With PBEsol+SOC, we obtain for brannerite-type CuV₂O₆ (C2/m) (remark: other calculations of this phase find no net moment) a net magnetic moment per formula unit of 1.00 μB.

Calculations on CuNi2Co3 (P4/mmm) with PBEsol+SOC yield a net magnetic moment per formula unit of 6.24 μB.